r²SCANh run on monoclinic MgZn₂Be₂Se₅ (space group C2) finished: total magnetization = 0.00 μB per formula unit
r²SCAN+rVV10 run on cubic AuCu₂Co (space group F4̄3m) (remark: another spin order may be lower) finished: magnetic moment = 2.02 μB per formula unit
DFT-r2SCAN run on trigonal Sr₃Mg₂In (space group P3̄m1) finished: magnetic moment per formula unit = 0.00 μB
DFT-PBEsol run on BaPdAs (space group P213) finished: total spin moment per formula unit = 0.00 μB